| crystal | space group | case | functional | E_vac − EF [eV] |
|---|---|---|---|---|
| rhombohedral strontium bismuth oxide Sr3BiO6 | No. 148 | (11-20)-oriented surface, O-terminated, with Sr, O, Sr (out of SrO) and 2 O beneath | DFT (r2SCAN) | 4.94 |
| Ta9Nb2 | C2/m | (110) surface, 8.9 Å film | rev-vdW-DF2 | 4.36 |
| orthorhombic Fe-Pt compound FePt2 | No. 63 | (0 1 0)-oriented surface, Fe-terminated, with Pt beneath | DFT (r2SCAN) | 4.79 |
| Cr-Pt compound CrPt5 | - | (010) surface slab, approximately 12 Å thick | hybrid DFT (HSE06) | 5.37 |
| Mo3Mn | P4/mmm | (102) surface | DFT (r2SCAN) | 4.22 |
| rhombohedral palladium germanide Pd3Ge4 | No. 166 | (10-17)-oriented surface | DFT (PBEsol) | 4.68 |
| monoclinic titanium vanadium oxide TiV3O9 | No. 15 | (1 0 -1)-oriented surface, O-terminated, with O beneath | DFT (r2SCAN) | 6.20 |
| orthorhombic tungsten molybdenum carbide WMoC2 | No. 44 | (1 0 0)-oriented surface, film 7.2 angstroms in thickness | DFT (r2SCAN) | 4.49 |
| PdCu3N | Pm-3m | (110) surface, ending in 2 Cu over PdCuN | DFT (r2SCAN) | 4.55 |
| tetragonal Rh-Co-Al compound Rh4CoAl5 | No. 123 | (1 0 1)-oriented surface, film 11.6 angstroms in thickness | DFT (LDA) | 3.88 |
| Co2Pt | - | (001) film, about 11 Å thick, with Fe for the outermost Co | WC | 4.79 |
| hexagonal W-Pt compound WPt3 | No. 194 | (0001)-oriented surface, film 9.2 angstroms in thickness | DFT (r2SCAN) | 5.40 |
| NbNiAs | Pnma | (210) surface, ending in As over Nb | DFT (r2SCAN) | 4.41 |
| orthorhombic Sr-Mg-Ga compound SrMg4Ga2 | No. 65 | (1 3 1)-oriented surface | DFT (r2SCAN) | 3.71 |
| MgSc2O | R3m | (11-20) surface, 6.4 Å film | DFT (LDA) | 3.17 |
| monoclinic Ce-Ru-Sn compound CeRuSn | No. 12 | (0 0 1)-oriented surface, film 14.4 angstroms in thickness | r²SCAN+SOC | 4.12 |